Computed values

## KO3Br (space group R3m, #160)
r²SCAN results
conventional cell volume (hexagonal axes, Z = 3): 251.6 Å³

## AuCl3 (space group P2_1/c, #14)
HSE06 results
unit cell volume (16 atoms): 539.4 Å³

## Ag8SnSe6 (space group Pmn2_1, #31)
optB86b-vdW results
remark: it relaxed far from the starting structure
unit cell volume: 684.9 Å³
number of formula units Z: 2

## ordered Ge0.5Si0.5O2 (space group C2, #5)
SevenNet-0 (machine-learned potential) results
volume of the conventional unit cell (24 atoms): 387.4 Å³
volume per atom: 16.14 Å³

## Ba2CuAl (space group Amm2)
r²SCAN results
unit-cell volume: 275.1 Å³
number of formula units Z: 2

## CoNi2Al (space group R-3m, #166)
PBEsol results
conventional cell volume (hexagonal axes, Z = 3): 134.5 Å³

## TaSe3 (space group P21/m)
rev-vdW-DF2 results
volume of the conventional unit cell (Z = 4): 349.0 Å³
volume per atom: 21.81 Å³

## Cu16MnGa15Se24S8 (space group P1, #1)
r²SCAN results
cell volume V: 1344 Å³
number of atoms in the cell: 64

## Cs3CoO3(O2) (space group P-1, #2)
r²SCAN+U results
cell volume V (18 atoms): 401.9 Å³

## CsLiB2C14 (space group Pmm2)
r²SCAN results
unit cell volume: 217.4 Å³
number of formula units Z: 1

## Sc3AuO6 (space group P-1, #2)
HSE06 results
conventional cell volume (10 atoms): 114.1 Å³

## MoSi3C4 (space group P3m1, #156)
r²SCAN results
volume of the conventional unit cell: 88.03 Å³
number of atoms in the cell: 8

## UOs (space group P6_3/mmc, #194)
r²SCAN results
volume of the unit cell (12 atoms): 231.5 Å³

## SiPt (space group Pmma, #51)
PET-OMat-S (machine-learned potential) results
remark: doubtful: it relaxed to a cell whose proportions differ from the given one's by over 8%
unit cell volume: 60.17 Å³
number of formula units Z: 2

## Mo4Ir15P (space group R-3m, #166)
r²SCAN results
unit cell volume (hexagonal axes, Z = 3): 858.0 Å³
volume per atom: 14.30 Å³

## RbK4CuAs2 (space group R-3m)
HSE06 results
unit cell volume (hexagonal axes): 766.7 Å³
number of atoms in the cell: 24

## Mn3CoP4O16 (space group Pm)
PBE+U results
cell volume: 287.8 Å³
number of formula units Z: 1
volume per atom: 11.99 Å³

## USn (space group Pm-3m, #221)
HSE03 results
unit cell volume: 53.18 Å³
number of formula units Z: 1

## VSn2 (space group P6_222, #180)
PBEsol results
unit cell volume: 171.5 Å³
number of formula units Z: 3
volume per atom: 19.06 Å³

## Sc2CoBe2 (space group Immm, #71)
r²SCAN results
volume of the unit cell: 141.2 Å³
number of atoms in the cell: 10

## CsCaCrF6 (space group Imma, #74)
r²SCAN+U results
conventional cell volume: 626.0 Å³
number of formula units Z: 4
volume per atom: 17.39 Å³

## Au2AgSn (space group P-6m2)
SevenNet-l3i5 (machine-learned potential) results
unit cell volume (Z = 1): 80.00 Å³
volume per atom: 20.00 Å³

## Ba2SrWO6 (space group C2/m, #12)
AM05 results
cell volume V: 316.0 Å³
number of formula units Z: 2
volume per atom: 15.80 Å³

## YAl3N4 (space group C2/m)
PBEsol results
volume of the conventional unit cell (32 atoms): 378.5 Å³
volume per atom: 11.83 Å³